Computed values

LaCuAl₂ (Cmcm); r²SCAN; EFG V_zz (La) 5.96 ×10²¹ V/m²; electric field gradient asymmetry η at the lanthanum nucleus 0.03; unsigned quadrupole coupling constant (QCC) of La 29.7 MHz; maximum lanthanum nuclear quadrupole resonance (NQR) frequency 6.36 MHz; EFG V_zz (Cu) -0.87 ×10²¹ V/m²; electric field gradient asymmetry η at the copper nucleus 0.98
KLiSe (P4/nmm); GGA-PBEsol; frequency of the lowest Γ-point optical mode (negative values denote imaginary frequencies) 91.34 cm-1; direction-averaged lattice contribution to the thermal conductivity at 300 K 3.502 W/m-K; κ_L (⊥ c, 300 K) 4.208 W/m-K; c-axis κ_lat at 300 K 2.091 W/m-K; orientation-averaged phonon thermal conductivity at 300 K for isotopically pure material 3.691 W/m-K
MoGe₂(001)/Ta₂C(0001) interface; r²SCAN+rVV10; work of separation 4.19 J/m^2; shortest film–substrate distance 2.46 Å; work function of MoGe₂ minus that of Ta₂C -0.76 eV
Y₂CuInS₄ (Cmcm), n-type conduction; HSE06 + SOC; Seebeck coefficient at 600 K and a carrier concentration of 1e+18 cm⁻³ -593 uV/K; Seebeck coefficient at 600 K and a carrier concentration of 1e+19 cm⁻³ -396 uV/K; Seebeck coefficient at 600 K and a carrier concentration of 1e+20 cm⁻³ -207 uV/K; Seebeck coefficient at 600 K and a carrier concentration of 1e+21 cm⁻³ -50 uV/K
Hf2TaPdSi4 (Pmm2); GGA-PBEsol; electronic DOS in a window of about ±0.2 eV centered on the Fermi energy 0.538 states/eV per atom
zinc sulfide (P3m1), chlorine at the sulfur position (Cl_S), Wyck. 1a, frac. coords. 0 0 0.34, most defect-favoring growth limit; r²SCAN with HSE06 band edges; defect formation energy at mid-gap 0.25 eV
Y₂HfInN (P4/mmm); r²SCAN; mean ε2 over 800–2500 nm (interband only, no Drude term) 12
ZnBeSe2 (Pmn21); r²SCAN; max. EO coefficient r_ij 1.16 pm/V; maximum electro-optic figure of merit n³r 17.2 pm/V; largest electro-optic n³r normalised to the permittivity along the field 2.00 pm/V
amorphous Si68Sc23La9 oxide; a learned potential; volumetric mass density 2.913 g/cm3; number density (ρ_N) 69.821 atoms/nm³; average cation coordination number 4.611
NiPdPt₂ (R3̄m); r²SCAN; Bader partial charge averaged over Ni sites 0.48 e; Bader partial charge averaged over Pd sites 0.04 e; Bader partial charge averaged over Pt sites -0.26 e
YGaBAs₃ (C222₁); r²SCAN; cell volume per atom 22.2 Å³/atom
Ta6MnRu (I4/mmm), 99Ru Mössbauer spectrum; r²SCAN; Ru Mössbauer shift δ (w.r.t. Ru metal) 0.10 mm/s; ruthenium nuclear quadrupole coupling e²Qq -0.31 mm/s; EFG V_zz (Ru) -4.01 ×10²¹ V/m²; electric field gradient asymmetry η at the ruthenium nucleus 0.00